Fe$_2$PtPd$_4$Ni$_5$ in Pm, biaxially strained by +0.75% in the (001) plane | PBEsol | maximum first-shell Pd–neighbour separation r$_{max}$ 2.759 Å | strain along the (001) plane normal -0.698 %